{"compound": "YMgRuH6", "space_group": "F-43m", "method": "DFT-r2SCAN", "unit cell volume (36 atoms) [Å³]": 325.4}
{"compound": "monoclinic In₅AlAs₆", "space_group": "Pm, #6", "method": "DFT-PBEsol", "conventional cell volume (12 atoms) [Å³]": 327.3}